First-principles data

PBE gives Tb2PdTl in Fm-3m a unit-cell volume (16 atoms) of 398.4 Å³ and a volume per atom of 24.90 Å³.
LDA predicts that monoclinic VTaSb2O10 in No. 8 has a unit cell volume of 363.5 Å³ and a number of formula units Z of 2.